formula, symmetry, method, remark, result
Na2CdSnS4, I-4, HSE06, -, total magnetic moment 0.00 μB/formula unit
VMnH4, R-3m, r²SCAN, -, net moment 0.00 μB per formula unit
Al1 O6 Sb2 Sc1, R3, HSE06+D3, -, magnetic moment 0.00 μB/formula unit
Ba4 Bi2 O9, P21/c, r²SCAN, -, net magnetic moment 0.00 μB/formula unit
LaYbAl4, F-43m, r²SCAN, -, magnetic moment 0.00 μB/formula unit
Ag1 Te2 Y1, P3m1, r2SCAN+rVV10, -, net magnetic moment 0.00 μB/formula unit
Fe1 Ni1 Zr6, Amm2, r²SCAN, -, net magnetic moment 0.00 μB/formula unit
Au1 Mg2, Pnma, r²SCAN, -, magnetic moment 0.00 μB/formula unit
NiPSe3, C2/m, rev-vdW-DF2, -, net magnetic moment per formula unit 0.00 μB
Rh5 Si3, Pbam, r²SCAN, -, total magnetic moment per formula unit 0.00 μB
Ga4 Mn1, Im-3m, RPBE, -, total spin moment 0.00 μB per formula unit
H1 Hf1 Lu1 O3, R3m, r²SCAN, -, magnetic moment per formula unit 0.00 μB
Al10 Mg1 O16, Cm, r²SCAN, -, net magnetic moment 0.00 μB/formula unit
Hf1 Ir7 Re1 Sc1, Amm2, r²SCAN, -, total spin moment 0.00 μB per formula unit
HgGa4Sb4Te, Cm, r2SCAN+rVV10, -, net moment 0.00 μB/formula unit
Ir1 Ni6 Pd1, Fm-3m, r²SCAN, -, magnetic moment 6.22 μB/formula unit
Au2 In1 Pu2, P4/mbm, PBEsol, not the ground state, total magnetic moment 11.17 μB per formula unit
Ac1 Cu1 Sn1, P42mc, r²SCAN, -, net magnetic moment 0.00 μB/formula unit
Mn3 O4 Zn1, I-42m, r²SCAN, -, net moment 0.00 μB/formula unit
Li2CaGd3Ru2O12, P1, r²SCAN, the magnetic order is undecided, net moment 0.00 μB per formula unit
Sb3 Se1 Th2, P4mm, PBEsol, -, net moment per formula unit 0.00 μB
CsTlHfF6, P-3m1, r²SCAN, -, total spin moment per formula unit 0.00 μB
Ni3 V2, Cmcm, v2-sregTM, other calculations of this phase find no net moment, net magnetic moment 1.64 μB/formula unit
Cr1 Mg3 N4, Pmn21, r²SCAN, -, magnetic moment per formula unit 0.00 μB